With DFT-PBEsol, we obtain for tetragonal K4Cs4TeSe3 (space group I4mm, #107) a unit-cell volume of 962.1 Å³, a number of formula units Z of 2 and a volume per atom of 40.09 Å³.

Calculations on rhombohedral MnVB2O6 (space group R-3, #148) with DFT-PBE yield a unit-cell volume (hexagonal axes) of 279.3 Å³, a number of formula units Z of 3 and a volume per atom of 9.310 Å³.

With DFT-HSE06, we obtain for rhombohedral Ni4Nb (space group R-3m, #166) (remark: doubtful: the cell isn't fully relaxed) a unit-cell volume (hexagonal axes, 15 atoms) of 190.2 Å³ and a volume per atom of 12.68 Å³.

With r2SCAN+rVV10, we obtain for orthorhombic HgNdCsSe3 (space group Cmcm, #63) a unit-cell volume (Z = 4) of 774.0 Å³.

Calculations on LiCaSb (space group F-43m) with r2SCAN+rVV10 yield a unit-cell volume (Z = 4) of 293.2 Å³.

Calculations on RbLiBi2O4 (space group C2) with PBE+D4 (remark: doubtful: it relaxed to a cell whose proportions differ from the given one's by over 8%) yield a unit-cell volume (16 atoms) of 313.8 Å³.

Calculations on orthorhombic Cr3WNb4N4 (space group Amm2, #38) with DFT-PBEsol yield a unit-cell volume (24 atoms) of 269.9 Å³.

With DFT-r2SCAN, we obtain for CuAu-ordered GaAlAs2 (space group P-4m2) a unit-cell volume of 91.28 Å³ and a number of formula units Z of 1.

With rVV10, we obtain for monoclinic Pb4SSeTe2 (space group Pm, #6) a unit-cell volume of 266.4 Å³ and a number of formula units Z of 1.

Calculations on cubic Mo2TaTi (space group Fm-3m, #225) with DFT-r2SCAN yield a unit-cell volume (Z = 4) of 259.1 Å³.

Calculations on orthorhombic IrTaO4 (space group Pmn21, #31) with DFT-PBEsol yield a unit-cell volume (12 atoms) of 134.3 Å³ and a volume per atom of 11.19 Å³.

Calculations on CdCl2-type cadmium(II) bromide (space group R-3m, #166) with r2SCAN+rVV10 yield a unit-cell volume (hexagonal axes, Z = 3) of 259.0 Å³.

With optB88-vdW, we obtain for monoclinic SnGeSeS3 (space group Pm, #6) a unit-cell volume of 136.9 Å³, a number of atoms in the cell of 6 and a volume per atom of 22.81 Å³.

Calculations on NdNiAl4 (space group Cmcm) with DFT-r2SCAN yield a unit-cell volume (Z = 4) of 426.0 Å³ and a volume per atom of 17.75 Å³.

Calculations on Ta3AlC2 (space group P63/mmc) with DFT-r2SCAN yield a unit-cell volume of 158.9 Å³ and a number of atoms in the cell of 12.

Calculations on HfBe2C2 (space group P-3m1) with DFT-HSE06 yield a unit-cell volume (5 atoms) of 45.70 Å³.

With PET-OMat-S (machine-learned potential), we obtain for rhombohedral HgPbSeTe (space group R3m, #160) a unit-cell volume (hexagonal axes, Z = 3) of 358.9 Å³.

Calculations on monoclinic Al7Nb (space group P2/m, #10) with DFT-PBEsol yield a unit-cell volume of 129.7 Å³, a number of atoms in the cell of 8 and a volume per atom of 16.22 Å³.

With DFT-PBEsol, we obtain for rhombohedral ZnHg4Se2Te3 (space group R3m, #160) a unit-cell volume (hexagonal axes, 30 atoms) of 929.5 Å³.

Calculations on trigonal MnK4O4I (space group P3m1, #156) with DFT-r2SCAN yield a unit-cell volume of 229.7 Å³, a number of formula units Z of 1 and a volume per atom of 22.97 Å³.

With HISS, we obtain for triclinic AlInCu2SeS3 (space group P1, #1) a unit-cell volume of 165.0 Å³ and a number of formula units Z of 1.

Calculations on orthorhombic Ag2YTbSe4 (space group Cmm2, #35) with DFT-r2SCAN yield a unit-cell volume (Z = 2) of 394.4 Å³ and a volume per atom of 24.65 Å³.

With PBE+D3(BJ), we obtain for tetragonal calcium copper oxychloride (Ca2CuO2Cl2) (space group I4/mmm, #139) a unit-cell volume (14 atoms) of 223.2 Å³ and a volume per atom of 15.95 Å³.

Calculations on Sr2CuO3 (space group Immm) with r2SCAN+rVV10 yield a unit-cell volume (12 atoms) of 171.6 Å³.

With PET-OMATPES (a learned potential that was trained on r2SCAN), at its own relaxed structure and not DFT's, we obtain for rock-salt calcium sulphide (space group Fm-3m, #225) a unit-cell volume of 185.8 Å³ and a number of formula units Z of 4.

Calculations on rhombohedral HgCd4SeTe4 (space group R3m, #160) with DFT-r2SCAN yield a unit-cell volume (hexagonal axes) of 1019 Å³ and a number of atoms in the cell of 30.

With DFT-PBEsol, we obtain for monoclinic Al2PdLa2 (space group C2/m, #12) a unit-cell volume (Z = 4) of 464.0 Å³.

Calculations on monoclinic Zn3Cd2S2Se3 (space group Cm, #8) with DFT-r2SCAN yield a unit-cell volume of 475.3 Å³, a number of formula units Z of 2 and a volume per atom of 23.76 Å³.

Calculations on tetragonal AlHg2CuSe4 (space group I-42m, #121) with DFT-PBEsol yield a unit-cell volume (Z = 2) of 396.8 Å³.

With DFT-r2SCAN, we obtain for Nb8Mn (space group I4/mmm) a unit-cell volume (Z = 2) of 315.4 Å³ and a volume per atom of 17.52 Å³.

With DFT-r2SCAN, we obtain for orthorhombic Zr3SiSe (space group Cmcm, #63) a unit-cell volume (Z = 4) of 416.0 Å³.

Calculations on monoclinic CoKCl3 (space group C2/c, #15) with r2SCAN+rVV10 yield a unit-cell volume (20 atoms) of 541.8 Å³ and a volume per atom of 27.09 Å³.